Within HSE06, Ta6Cd3Ag (Amm2) is found to have a DOS near EF (about ±0.2 eV) of 0.372 states/eV per atom.
Pt5Rh (P-62m) was studied in SCAN+rVV10 (remark: doubtful), where its DOS near EF (about ±0.2 eV) equals 1.644 states/eV per atom.
V2Pd3 (I4/mmm) (+1.5% uniaxial strain along [110]) was studied in BLYP, where its DOS near EF (about ±0.2 eV) equals 1.052 states/eV per atom.
Within vdW-DF-cx, YTiSi (P4/nmm) is found to have a DOS near EF (about ±0.2 eV) of 1.073 states/eV per atom.
Within PBEsol, LaMnSb2 (P4/nmm) is found to have a DOS near EF (about ±0.2 eV) of 0.939 states/eV per atom and a maximum local spin moment of 3.308 Bohr magnetons.
Ba4CuZn (P4/mmm) was studied in vdW-DF-cx, where its DOS near EF (about ±0.2 eV) equals 1.098 states/eV per atom.
Within mBEEF, BaAu2GaGe (I-4m2) (-2.25% biaxial strain in the (110) plane) is found to have a DOS near EF (about ±0.2 eV) of 0.420 states/eV per atom, a strain energy Es of 4.771 meV atom⁻¹ and a mean biaxial stress (tension positive) of -1.613 GPa.
Hf4N (Pm-3m) was studied in r2SCAN, where its DOS near EF (about ±0.2 eV) equals 0.841 states/eV per atom.
Ta4ZrRh (P4/mmm) was studied in PBEsol+SOC, where its DOS near EF (about ±0.2 eV) equals 1.013 states/eV per atom.
Within LDA, PtAgCu2 (Pmm2) is found to have a DOS near EF (about ±0.2 eV) of 0.360 states/eV per atom.
FeCoNi2B4 (Pm) (+1.5% uniaxial strain along [100]) was studied in LDA, where its DOS near EF (about ±0.2 eV) equals 0.449 states/eV per atom.
Within PBEsol, TaNbPd (P4/nmm) is found to have a DOS near EF (about ±0.2 eV) of 0.766 states/eV per atom, a polycrystalline shear modulus in the Voigt-Reuss-Hill approximation of 68.19 GPa, a polycrystalline Young's modulus (Hill) of 184.5 GPa, a C11 of 282.3 GPa, a C12 of 188.2 GPa and a C13 of 158.7 GPa.
Co3Pb (Cmcm) was studied in SOGGA11, where its DOS near EF (about ±0.2 eV) equals 1.200 states/eV per atom, its near-EF spin polarization equals -42.29 % and its maximum local spin moment equals 1.597 Bohr magnetons.
Within HSE06, Sc3SnO (P4/mbm) is found to have a DOS near EF (about ±0.2 eV) of 0.419 states/eV per atom.
Within AM05, IrRhSi2 (P2_1/m) (-1% biaxial strain in the (010) plane) (remark: doubtful: the average over energy may be far from the value at the Fermi level itself, and can even change the other way) is found to have a DOS near EF (about ±0.2 eV) of 0.380 states/eV per atom.
Within PBEsol+SOC, CuMn2Se4 (C2/m) (remark: doubtful: the result may owe much to the strain of another method's geometry) is found to have a DOS near EF (about ±0.2 eV) of 0.455 states/eV per atom and a maximum local spin moment of 3.519 Bohr magnetons.
Within SCAN, lutetium nickel borocarbide (I4/mmm) (+1.5% uniaxial strain along [001]) is found to have a DOS near EF (about ±0.2 eV) of 0.485 states/eV per atom, a strain energy Es of 2.413 meV atom⁻¹ and a uniaxial stress (tension positive) of 4.920 GPa.
Within vdW-DF-C09, Nb2Rh (I4/mcm) is found to have a DOS near EF (about ±0.2 eV) of 0.837 states/eV per atom.
Within mBEEF, PdAgZnIn (F-43m) is found to have a DOS near EF (about ±0.2 eV) of 0.267 states/eV per atom and a Fermi velocity averaged over the Fermi surface of 13.06 10⁵ m/s.
Within r2SCAN, TiHfCN (P4mm) is found to have a DOS near EF (about ±0.2 eV) of 0.243 states/eV per atom.
Within PBEsol+SOC, PtAg3 (P6_3/mmc) is found to have a DOS near EF (about ±0.2 eV) of 0.325 states/eV per atom.
Within LDA, TaPtCuZn (F-43m) is found to have a DOS near EF (about ±0.2 eV) of 0.341 states/eV per atom and a Fermi velocity averaged over the Fermi surface of 2.920 10⁵ m/s.
Within HSE06, SrAu2GaSn (I-4m2) is found to have a DOS near EF (about ±0.2 eV) of 0.373 states/eV per atom.
Within r2SCAN, lanthanum digermanide (I4_1/amd) (on the lattice of LaSi2) is found to have a DOS near EF (about ±0.2 eV) of 0.416 states/eV per atom.